Simulation summary

LaS(100)/B₆As(101̄1) by r2SCAN+rVV10 (remark: this method failed a lab check: work of separation) => work of interfacial separation 1.74 J m⁻²
Pr(0001)/Cr₂AlC(0001) by r2SCAN+rVV10 => work of interfacial separation 3.16 J m⁻², closest atomic contact across the interface 2.65 Å, Φ(Pr) − Φ(Cr₂AlC) -1.36 eV
TiS₂(0001)/Bi₂Te₃(0001) by r2SCAN+rVV10 => work of interfacial separation 0.281 J m⁻², closest atomic contact across the interface 3.40 Å, interface dipole potential 0.726 eV
CoSn(0001)/CuPN₂(100) by r2SCAN+rVV10 (remark: this method failed a lab check: work of separation) => work of interfacial separation 2.77 J m⁻²
La₄Ti₃O₁₂(011̄2)/MgF₂(101) by r2SCAN+rVV10 => work of interfacial separation 1.39 J m⁻², closest atomic contact across the interface 1.97 Å, interface dipole potential -3.01 eV
TaSb₂(001)/ZnSe(100) by r2SCAN+rVV10 (remark: this method failed a lab check: work of separation) => work of interfacial separation 1.22 J m⁻²
Ag₂MoO₄(110)/OsSi(110) by r2SCAN+rVV10 => work of interfacial separation 2.26 J m⁻², closest atomic contact across the interface 1.68 Å, interface dipole potential -0.498 eV
CuPN₂(110)/InVO₄(001) by r2SCAN+rVV10 => work of interfacial separation 1.56 J m⁻², closest atomic contact across the interface 1.55 Å, interface dipole potential 0.54 eV
NiAl(110) on MgAl₂O₄(001) by r2SCAN+rVV10 (remark: this method failed a lab check: a work of adhesion's change between two substrates) => work of separation (WoS) 0.59 J m⁻², adhesion work (no more than twice the surface energy of the metal) 0.59 J m⁻², angle of contact 135 deg
Sn(110)/ThN(111) by r2SCAN+rVV10 => work of interfacial separation 2.39 J m⁻², closest atomic contact across the interface 3.16 Å, Φ(Sn) − Φ(ThN) 0.853 eV
Pm-3m LaAlO3(110) on Pnma CaSnO3(010) by r2SCAN+rVV10 => work of interfacial separation 2.01 J m⁻², closest atomic contact across the interface 1.88 Å, interface dipole potential 0.04 eV
rhombohedral Ga₂O₃(101̄1)/ZnSiO₃(110) by r2SCAN+rVV10 => work of interfacial separation 1.28 J m⁻², closest atomic contact across the interface 1.86 Å, interface dipole potential -0.11 eV
trigonal Si₃N₄(101̄0)/LaFeO₃(001), lattice match 2 by r2SCAN+rVV10 => work of interfacial separation 3.54 J m⁻², closest atomic contact across the interface 1.66 Å, interface dipole potential 3.19 eV
Ar(100)/BaS(100) by r2SCAN+rVV10 => work of interfacial separation 0.149 J m⁻², closest atomic contact across the interface 3.62 Å, interface dipole potential -0.0924 eV
LaRu₂(110)/cubic ZnS(110) by r2SCAN+rVV10 (remark: this method failed a lab check: work of separation) => work of interfacial separation 1.90 J m⁻²
LuS(100)/WC(101̄0) by r2SCAN+rVV10 => work of interfacial separation 3.01 J m⁻², closest atomic contact across the interface 2.25 Å, Φ(LuS) − Φ(WC) -3.14 eV
Mo(110) on C-terminated MoC(0001) by r2SCAN+rVV10 => work of separation (WoS) 8.34 J m⁻², adhesion work (no more than twice the surface energy of the metal) 6.74 J m⁻², angle of contact 0 deg, interface spacing 1.39 Å
CoAl(110) on Ta-terminated Ta₂N(101̄1) by r2SCAN+rVV10 => work of separation (WoS) 4.12 J m⁻², adhesion work (no more than twice the surface energy of the metal) 4.12 J m⁻², interface spacing 1.88 Å
orthorhombic SrZrO₃(010)/KNbO₃(100) by r2SCAN+rVV10 => work of interfacial separation 1.02 J m⁻², closest atomic contact across the interface 2.22 Å, interface dipole potential 1.96 eV
Pm-3m SrTl(110) on Amm2 BaTiO3(010) by r2SCAN+rVV10 (remark: this method failed a lab check: work of separation) => work of interfacial separation 1.72 J m⁻²
C2/c LaNbO4(22-1) on R-3m YOF(01-12), fit 2 by r2SCAN+rVV10 => work of interfacial separation 1.94 J m⁻², closest atomic contact across the interface 2.27 Å, interface dipole potential 0.439 eV
Mo₃Ga(111)/Mo₂C(101) by r2SCAN+rVV10 => work of interfacial separation 5.30 J m⁻², closest atomic contact across the interface 2.10 Å, Φ(Mo₃Ga) − Φ(Mo₂C) 0.00220 eV
Ni₃Si(100)/Cu(100), lattice match 2 by r2SCAN+rVV10 => work of interfacial separation 5.00 J m⁻², closest atomic contact across the interface 2.48 Å, Φ(Ni₃Si) − Φ(Cu) 0.363 eV
Si₃Ge(110) [diamond structure (100)]/SrBi₂Ta₂O₉(100) by r2SCAN+rVV10 => work of interfacial separation 3.17 J m⁻², closest atomic contact across the interface 1.64 Å, interface dipole potential 2.31 eV
Ca₃BiN(110)/ZnSe(110) by r2SCAN+rVV10 => work of interfacial separation 0.58 J m⁻², closest atomic contact across the interface 2.69 Å
SrO(100)/MgSiN₂(010) by r2SCAN+rVV10 => work of interfacial separation 1.95 J m⁻², closest atomic contact across the interface 1.81 Å, interface dipole potential -4.32 eV
Zn(0001) on Sr-terminated SrVO₃(001) by r2SCAN+rVV10 => work of separation (WoS) 0.80 J m⁻², adhesion work (no more than twice the surface energy of the metal) 0.80 J m⁻², angle of contact 68 deg, interface spacing 2.87 Å
TaSb₂(201̄)/NbSb₂(201̄) by r2SCAN+rVV10 => work of interfacial separation 2.02 J m⁻², closest atomic contact across the interface 2.80 Å, Φ(TaSb₂) − Φ(NbSb₂) 0.0409 eV
CuTe(001)/CsCuO(110) by r2SCAN+rVV10 (remark: this method failed a lab check: work of separation) => work of interfacial separation 0.379 J m⁻²
I4/mcm Mo2B(001) on Pm-3m Pd3Sn(100) by r2SCAN+rVV10 => work of interfacial separation 4.85 J m⁻², closest atomic contact across the interface 2.63 Å, Φ(Mo₂B) − Φ(Pd₃Sn) -0.18 eV
Al(111)/Tb(0001), lattice match 2 by r2SCAN+rVV10 => work of interfacial separation 2.63 J m⁻², closest atomic contact across the interface 2.90 Å, Φ(Al) − Φ(Tb) 0.722 eV
Cu(111)/monoclinic ZrO₂(110) by r2SCAN+rVV10 (remark: this method failed a lab check: work of separation) => work of interfacial separation 1.09 J m⁻²